cubic Ag(111) on tetragonal Ba2ZrS4(001); r²SCAN+rVV10; shortest distance across the interface: 2.67 Å; interfacial dipole: 1.48 eV
InRuF6 (space group R-3, #148); r²SCAN+SOC; magnetocrystalline anisotropy K: -5.69 MJ/m³; E_MAE: -3.8 meV per magnetic atom; spin contribution to the magnetization: 0.11 T
Ga7AlP8 (space group F-43m, #216), (110) surface, Ga4P4-terminated, with Ga3AlP4 beneath and, on the other side, Ga3AlP4-terminated, with Ga4P4 beneath; r²SCAN; avg. surface energy γ_s: 0.93 J/m2; energy of the lowest unoccupied surface state below the CBM: 0.48 eV; mean surface stress (f_xx + f_yy)/2 (tension positive): 0.6 N/m
Cu7Mo3O15(ClO4)(OH) (space group P1, #1); HSE06; calculated bandgap: 2.7 eV
Rh3NiGa2 (space group P4/mmm, #123); r²SCAN; near-Fermi-level density of states (DOS, window half-width ≈ 0.2 eV): 0.464 states/eV per atom; spin polarisation in the vicinity of the Fermi level: -60.07 %; maximum spin magnetic moment on a single atom: 1.088 μ_B
Zr2Mo3Al (space group R-3m), on the lattice of Zr2V3Al; r²SCAN; average distance from each atom to its closest neighbor: 2.719 Å; mean Mo-site bond distance (CN = 12): 2.846 Å
FeRuIr3 (space group C2/m, #12); r²SCAN; Fermi-level DOS including spin-orbit effects: 0.82 per eV per atom; cohesive energy including spin-orbit coupling: 6.02 eV/atom
HfZr2Zn (space group P4/mmm, #123); r²SCAN; CIELAB lightness L*: 81; CIELAB a* (+ red, − green): 1; yellowness (b*): 14; chroma C*: 14
CrHfN2 (space group I41/amd, #141); r²SCAN; shear modulus G: 159 GPa; Young's modulus (Y): 390 GPa; Poisson's ratio ν: 0.23; ρ: 10.2 g cm⁻³; inverse volume compressibility: 237 GPa; universal anisotropy factor A_U: 0.15
Cs2SiH4F2 (space group C2/m, #12); r²SCAN; m_e* (DOS): 1.1 m_0; N_C (300 K): 3.1e+19 per cm³; energy separation to the next conduction band: 0.60 eV; hole effective mass: 1.9 m_0; hole DOS mass m_dh: 2.4 m_0; N_v at 300 K: 9.6e+19 per cm³
K2BaUSe4 (space group P2/m); r²SCAN+rVV10; N_v at 300 K: 1e+20 per cm³; energy separation to the next valence band of the same spin: 0.30 eV; splitting between the highest spin-up and highest spin-down valence states: 0.96 eV
InGa2Sn (space group P4/mmm); r²SCAN (remark: metallic, and in good metals electrons carry most of the heat); K/μ: 6.84; longitudinal elastic wave velocity (v_l): 2.97 km s⁻¹; v_t: 1.04 km s⁻¹; average sound speed v_avg: 1.18 km s⁻¹; θ_D: 124 K; κ_L,min: 0.35 W/mK
Ag2BeSnSe4 (space group I-42m), holes; HSE06+SOC; thermopower at 300 K for a doping level of 1e+18 cm⁻³: 405 μV K⁻¹; thermopower at 300 K for a doping level of 1e+19 cm⁻³: 244 μV K⁻¹; thermopower at 300 K for a doping level of 1e+20 cm⁻³: 146 μV K⁻¹; thermopower at 300 K for a doping level of 1e+21 cm⁻³: 67 μV K⁻¹
Ti2NiAl9 (space group P-1, #2); PET-OMat-S (machine-learned potential); atomic volume: 16 Å³/atom
MnFeO2 (space group C2/m, #12); r²SCAN+U; maximum atomic magnetic moment μ_max: 4.24 μ_B; magnetisation μ_0M: 0.00 T; energy of the lowest non-ferromagnetic order relative to the ferromagnetic state: -59 meV per magnetic atom
wurtzite HgS; PBEsol; B_0: 60 GPa; vs lab value: HgS (cinnabar, P3121): bulk modulus 19.4 GPa (diamond-anvil powder XRD)